Calculated properties

We ran DFT-LDA on Hf₅Sb₃ in No. 140 and found that its volume of the unit cell (32 atoms) is 659.2 Å³ and its volume per atom is 20.60 Å³.

When perovskite KZnF₃ is calculated with B3LYP, the cell volume (Z = 1) is 69.25 Å³ and the volume per atom is 13.85 Å³.